DFT (r2SCAN) predicts that Ca2Zn3Ge [#69] has an optical reflectivity R at 450 nm of 47 %, an optical reflectivity R at 550 nm of 60 %, an optical reflectivity R at 633 nm of 62 % and an optical reflectivity R at 650 nm of 61 %.

DFT (r2SCAN) gives LaMg2Pd2Ga2 [R-3m] an optical reflectivity R at 450 nm of 46 %, an optical reflectivity R at 550 nm of 41 %, an optical reflectivity R at 633 nm of 57 % and an optical reflectivity R at 650 nm of 60 %.